DFT results

formula & space group & system & functional & result \\
\hline
Sr2CdO2I2 & P21/c & - & r2SCAN+rVV10 & energy above hull 38 meV/atom; cohesive energy 4.07 eV/atom; density 5.43 g/cm³; formation energy with spin-orbit coupling -2.090 eV/atom \\
tetragonal TiPt2Zn & #139 & - & r2SCAN & electrons per atom (filled shells, Ti 3d) 2.9; band centre from the Fermi level (filled shells, Ti 3d) -2.94 eV; electrons per atom (filled shells, Pt 5d) 9.0; band centre from the Fermi level (filled shells, Pt 5d) -4.37 eV; electrons per atom (filled shells, Zn 3d) 10; band centre from the Fermi level (filled shells, Zn 3d) -7.94 eV \\
rhombohedral BaRhPt2Ga4 & #166 & - & r2SCAN & elastic constant (C11) 177 GPa; elastic constant (C12) 84.7 GPa; elastic constant (C13) 49.9 GPa; elastic constant (C33) 113 GPa; elastic constant (C44) 37.1 GPa; elastic constant (C14) -24.5 GPa \\
tetragonal TaMn2Ga & #123 & +3.6% isotropic strain within the (001) plane & PBEsol+SOC & density of states within about 0.2 eV of the Fermi level 0.713 states/eV per atom; largest spin moment on one atom 1.174 μB; largest orbital moment on one atom, in size 0.043 μB \\
trigonal TiTa2Se2S4 & #156 & - & r2SCAN+rVV10 & field gradient Vzz (Ti) -5.33 ×10²¹ V/m²; field gradient's asymmetry (Ti) 0.00; quadrupole coupling size (Ti) 31.8 MHz; highest NQR line (Ti) 6.82 MHz \\
Ba2YGaS5 & P-1 & - & r2SCAN+rVV10 & energy above hull 0.0 meV/atom; cohesive energy 5.11 eV/atom; density 4.20 g/cm³ \\
tetragonal RbLiMgSe2 & #119 & - & vdW-DF-cx & volume 26 Å³ per atom \\
orthorhombic YRu2SiC & #63 & - & r2SCAN & mean Bader basin volume (Y) 14.0 Å³; mean Bader basin volume (Ru) 17.4 Å³; mean Bader basin volume (Si) 13.5 Å³; mean Bader basin volume (C) 12.4 Å³ \\